LiPd(10-11) (P-6m2) on ZnO(10-10) (P6_3mc) / r2SCAN+rVV10 / minimum atom–atom distance between film and substrate: 1.86 angstrom / dipole potential step across the interface: -0.83 eV
Si2TeSe3(40-1) surface in Cm, no. 8, terminated by Se over Se, from the bulk band edges / HSE / E_vac − E_CBM: 4.1 eV
elpasolite Cs2KBiF6, hole carriers / r2SCAN+SOC / S at carrier concentration 1e+18 cm⁻³ and T = 300 K: 732 uV/K / S at carrier concentration 1e+19 cm⁻³ and T = 300 K: 534 uV/K / S at carrier concentration 1e+20 cm⁻³ and T = 300 K: 336 uV/K / S at carrier concentration 1e+21 cm⁻³ and T = 300 K: 146 uV/K
Sc2Co3Pt in R-3m, no. 166 / r²SCAN / imaginary part of the dielectric constant due to interband transitions at 0.5 eV: 40 / imaginary part of the dielectric constant due to interband transitions at 0.75 eV: 50 / imaginary part of the dielectric constant due to interband transitions at 1 eV: 54 / imaginary part of the dielectric constant due to interband transitions at 1.25 eV: 39 / imaginary part of the dielectric constant due to interband transitions at 1.5 eV: 35 / imaginary part of the dielectric constant due to interband transitions at 2 eV: 25